Simulation summary

Q: What does r²SCAN+U give for TiMn3O8 [P6_3mc]?
A: The m* of holes parallel to the (001) plane is 3.2 m_e and the m_h* along c is 2.6 m_e.

Q: What does r²SCAN with HSE06 band edges give for Li on Mg's site in karrooite (MgTi2O5) [Cmcm] (remark: further charges may be stable)?
A: The E(0/-) - E_VBM is 0.96 eV and the E_CBM - E(0/-) is 3.52 eV.

Q: What does r²SCAN+rVV10 give for the 119Sn Mössbauer spectrum of Sn2TlRbBr6 [C2/c]?
A: The Sn isomer shift relative to CaSnO3 or SnO2 is 3.51 mm/s, the Mössbauer quadrupole splitting of tin is 1.14 mm/s, the EFG tensor eigenvalue V_zz for Sn is -13.8 ×10²¹ V/m² and the EFG asymmetry parameter η at the Sn site is 0.15.

Q: What does r²SCAN+U give for CrAl3Zn2O8 [R-3m]?
A: The energy offset ΔE to the next same-spin valence band is 0.03 eV.

Q: What does r2SCAN give for Cs2ZrI6O18 [R-3]?
A: The static dielectric constant is 12.

Task: estimate the PBEsol result for Ti3Mo2Mn4Al3C6 [Cmcm].
Answer: crystal density 6.12 g/cm^3, energy relative to competing phases -11 meV atom⁻¹ and D(E_F) 0.37 per eV per atom

Task: estimate the r2SCAN result for AgPd12Na3 [Im-3m].
Answer: computed bandgap energy 0.0 eV

Task: estimate the r²SCAN+rVV10 result for PaSr2Rb3S6 [C2/m].
Answer: shortest Pa–S distance 2.68 Å, shortest Sr–S distance 2.99 Å and shortest Rb–S distance 3.27 Å

Q: What does r2SCAN give for Ga12AgY3 [P4/mmm]?
A: The cell volume per atom is 19 Å3/atom.

Task: estimate the r²SCAN+rVV10 with HSE06 band edges result for the point defect P_S in La2S3 [Pnma] (4c site (0.15, 0.25, 0.78), most favorable growth conditions for this defect) (remark: further charges may be stable).
Answer: charge-state +3 formation energy (E_F at the VB maximum) -1.09 eV, charge-state +2 formation energy (E_F at the VB maximum) -0.38 eV, charge-state +1 formation energy (E_F at the VB maximum) -0.13 eV and charge-state -1 formation energy (E_F at the VB maximum) 2.45 eV

Q: What does r2SCAN give for Cu2Ca3Si3 [Cmcm]?
A: The modulus of rigidity (G) is 35.9 GPa, the elastic modulus (E) is 89.8 GPa, the Poisson ratio (ν) is 0.25, the crystal density is 3.29 g/cm^3, the bulk modulus −V(∂P/∂V) is 58.6 GPa and the A_U is 0.57.

Q: What does PBEsol give for NiFe2Si [Imm2]?
A: The average DOS within approximately ±0.4 eV of the Fermi level is 0.862 states/eV per atom, the electron spin polarization in an energy window around E_F is -40.67 %, the highest phonon frequency at q = 0 for the cell used in the calculation is 340.4 1/cm and the largest local spin magnetic moment μ_spin is 2.504 Bohr magnetons.